Calculated properties

[r2SCAN] Ni5Ga2Sb (space group I4/mmm, No. 139): average Bader charge of Ni = -0.18 e, average Bader charge of Ga = 0.31 e, average Bader charge of Sb = 0.25 e
[r2SCAN] Cu2Mg10Zn13Te24 (space group Pm, No. 6): electronic part of the relative permittivity at the r²SCAN level = 6.66
[optPBE-vdW] Mg2TaN3 (space group C2/m, No. 12): lowest zone-center optical phonon frequency (negative if imaginary) = 28.64 1/cm
[r2SCAN with HSE06 band edges] ZnTe (001)/CuS2 interface (remark: this method failed its lab check): barrier height Φ_Bn = 1.93 eV, barrier height Φ_Bp = 0.03 eV
[r2SCAN] V2Al3Zn3 (space group C222, No. 21) (remark: doubtful): B_0 = 118 GPa
[r2SCAN] A15 V3Ir (space group Pm-3n), +2.4% biaxial strain in the (111) plane: density of electronic states g(E) within roughly 0.2 eV on either side of the Fermi level = 0.548 states/eV per atom, elastic strain energy = 19.35 meV atom⁻¹, mean in-plane stress (negative in compression) = 9.302 GPa
[HSE06] Ru2FeAl (space group Fm-3m, No. 225), +1.6% (110) biaxial strain, out-of-plane dimension fixed (remark: not the ground state): calculated VBM–CBM gap = 0.00 eV
[r2SCAN shifted to the HSE06 gap] ThTa4O12 (space group I4/mmm, No. 139): n(0) = 2.11, electronic part of the relative permittivity (ε_el) = 4.46, n(589 nm) = 2.18, long-wavelength birefringence = 0.137, birefringence at 589 nm = 0.158, reciprocal dispersive power = 24
[LDA] Ta4AlC2As (space group P-6m2, No. 187): calculated VBM–CBM gap = 0.00 eV
[r2SCAN+U] La2NiO4 (space group P42/ncm), (001) surface, ending in 2 O over 2 La: sphere-integrated magnetic moment of the topmost nickel atoms = 1.62 μ_B
[PBEsol] Bi2SiN2O2 (space group P-3m1, No. 164): lowest zone-center optical phonon frequency (negative if imaginary) = 62.99 1/cm, E_onset (α = 10 μm⁻¹) = 2.043 eV, R(589 nm) = 29.76 %, n(589 nm) = 3.303, k (589 nm) = 0.542, n(193 nm) = 1.801
[r2SCAN] ordered Zr0.8Ti0.2S (space group C2/m, No. 12): average S-site bond length (first coordination sphere) = 2.546 Å